Simulation summary

* Fe2Ni2PdAs4 (space group #11): r2SCAN+rVV10 formation enthalpy -0.17 eV atom⁻¹
* ZrV2Se4 (space group #8): r2SCAN formation enthalpy -1.28 eV atom⁻¹
* LiAgGa2O4 (space group P-3m1): r2SCAN formation enthalpy -1.80 eV atom⁻¹
* LiN3 (space group C2/m): AM05 formation enthalpy -0.14 eV atom⁻¹; vs experiment: formation enthalpy = 10.8 kJ/mol, or 0.028 eV/atom (298 K)
* LaZn2Ge (space group #123): r2SCAN formation enthalpy -0.30 eV atom⁻¹
* Li2AlF5 (space group Cmcm): r2SCAN formation enthalpy -3.52 eV atom⁻¹
* AlHf4N3 (space group P63/mmc): r2SCAN formation enthalpy -1.54 eV atom⁻¹
* Hf2TeSe (space group Pmc21): MACE-MPA-0 (machine-learned potential) (remark: doubtful: it relaxed to a cell whose proportions differ from the given one's by over 8%) formation enthalpy -0.81 eV atom⁻¹
* Cd2ZnTe3 (space group #9): r2SCAN+rVV10 formation enthalpy -0.52 eV atom⁻¹
* NaSr2BiO (space group P4/mmm): r2SCAN+rVV10 formation enthalpy -1.75 eV atom⁻¹
* Mg5VCl12 (space group C2/m): r2SCAN+U+rVV10 formation enthalpy -2.07 eV atom⁻¹
* Mg3Y3PtCu2 (space group #189): MS-B86bl formation enthalpy -0.45 eV atom⁻¹
* ordered Ba1.5Sr0.5MgAs2 (space group #8): PBEsol formation enthalpy -1.07 eV atom⁻¹
* Ti2Ni3 (space group #63): MACE-MPA-0 (machine-learned potential) formation enthalpy -0.40 eV atom⁻¹
* CdGaAlSe3S (space group P1): r2SCAN+rVV10 formation enthalpy -0.88 eV atom⁻¹
* C4H6N4O3Se2 (space group #2): SevenNet-l3i5+D3(BJ) (machine-learned potential) formation enthalpy -0.17 eV atom⁻¹
* Pt3Co3Al2 (space group #47): r2SCAN formation enthalpy -0.51 eV atom⁻¹
* ScNiAl4 (space group #11): AM05 (remark: doubtful: it includes the strain energy of another functional's geometry) formation enthalpy -0.50 eV atom⁻¹
* Y2TaO5 (space group C2/m): r2SCAN formation enthalpy -3.53 eV atom⁻¹
* CoNbO3 (space group #148): WC (remark: not the ground state; doubtful: it includes the strain energy of another functional's geometry) formation enthalpy -1.82 eV atom⁻¹
* CsCuGaF6 (space group #74): r2SCAN formation enthalpy -2.65 eV atom⁻¹
* RbZnP (space group P-6m2): HSE06 formation enthalpy -0.48 eV atom⁻¹
* Cd4Zn3Be13Te20 (space group #115): r2SCAN+rVV10 formation enthalpy -0.45 eV atom⁻¹
* TiAuIn (space group #194): r2SCAN formation enthalpy -0.30 eV atom⁻¹
* Li2Sc2Se3Te (space group C2): LDA formation enthalpy -1.29 eV atom⁻¹
* LaMnGeO5 (space group P-1): r2SCAN+U formation enthalpy -2.64 eV atom⁻¹
* ordered HgS0.6Te0.4 (space group #44): r2SCAN formation enthalpy -0.20 eV atom⁻¹
* Sr2AuGa7 (space group P-4m2): r2SCAN formation enthalpy -0.52 eV atom⁻¹
* InGeSe3 (space group #148): r2SCAN+rVV10 formation enthalpy -0.52 eV atom⁻¹
* MgAs2 (space group #33): r2SCAN formation enthalpy -0.39 eV atom⁻¹
* C10H22Cl4Cu2N2 (space group #14): r2SCAN+rVV10 formation enthalpy -0.32 eV atom⁻¹
* V2PtC (space group R3m): RPA@PBEsol (remark: doubtful: it includes the strain energy of another functional's geometry) formation enthalpy -0.57 eV atom⁻¹